Calculated properties

Rb4(O2)3 in P1 by DFT-r2SCAN => vibrational entropy (50 K) 73 J/(mol K), vibrational entropy (100 K) 173 J/(mol K), vibrational entropy (200 K) 308 J/(mol K), vibrational entropy (298 K) 395 J/(mol K), vibrational entropy (600 K) 557 J/(mol K), vibrational entropy (1000 K) 682 J/(mol K)
CrB-type calcium monosilicide (CaSi) in Cmcm by DFT-r2SCAN => vibrational entropy (50 K) 2.6 J/(mol K), vibrational entropy (100 K) 13.8 J/(mol K), vibrational entropy (200 K) 37.6 J/(mol K), vibrational entropy (298 K) 55.0 J/(mol K), vibrational entropy (600 K) 88.2 J/(mol K), vibrational entropy (1000 K) 113.2 J/(mol K); vs observed: standard entropy = 45.2 J/(mol K) (orthorhombic, 298 K)
AgSbTeO6 in P-31c by DFT-r2SCAN => vibrational entropy (50 K) 22.5 J/(mol K), vibrational entropy (100 K) 60.3 J/(mol K), vibrational entropy (200 K) 129.6 J/(mol K), vibrational entropy (298 K) 189.0 J/(mol K), vibrational entropy (600 K) 321.3 J/(mol K), vibrational entropy (1000 K) 430.2 J/(mol K)
NaAlTe2 in I4/mcm by r2SCAN+rVV10 => vibrational entropy (50 K) 30.8 J/(mol K), vibrational entropy (100 K) 72.0 J/(mol K), vibrational entropy (200 K) 128.8 J/(mol K), vibrational entropy (298 K) 165.6 J/(mol K), vibrational entropy (600 K) 233.2 J/(mol K), vibrational entropy (1000 K) 283.6 J/(mol K)
sodium manganese pyrophosphate (Na<sub>2</sub>MnP<sub>2</sub>O<sub>7</sub>) in P-1 by r2SCAN+U => vibrational entropy (50 K) 23 J/(mol K), vibrational entropy (100 K) 72 J/(mol K), vibrational entropy (200 K) 168 J/(mol K), vibrational entropy (298 K) 244 J/(mol K), vibrational entropy (600 K) 410 J/(mol K), vibrational entropy (1000 K) 551 J/(mol K)
BaMoO3(SeO3) in P21/c by DFT-r2SCAN => vibrational entropy (50 K) 24.3 J/(mol K), vibrational entropy (100 K) 69.3 J/(mol K), vibrational entropy (200 K) 148.5 J/(mol K), vibrational entropy (298 K) 211.5 J/(mol K), vibrational entropy (600 K) 343.8 J/(mol K), vibrational entropy (1000 K) 452.7 J/(mol K)
Cs<sub>3</sub>P<sub>6</sub>N<sub>11</sub> in P4<sub>1</sub>32 by DFT-r2SCAN => vibrational entropy (50 K) 44 J/(mol K), vibrational entropy (100 K) 108 J/(mol K), vibrational entropy (200 K) 224 J/(mol K), vibrational entropy (298 K) 326 J/(mol K), vibrational entropy (600 K) 580 J/(mol K), vibrational entropy (1000 K) 806 J/(mol K)
Ag<sub>2</sub>Sc<sub>2</sub>HfS<sub>6</sub> in P-31m by DFT-r2SCAN => vibrational entropy (50 K) 56 J/(mol K), vibrational entropy (100 K) 134 J/(mol K), vibrational entropy (200 K) 270 J/(mol K), vibrational entropy (298 K) 365 J/(mol K), vibrational entropy (600 K) 549 J/(mol K), vibrational entropy (1000 K) 688 J/(mol K)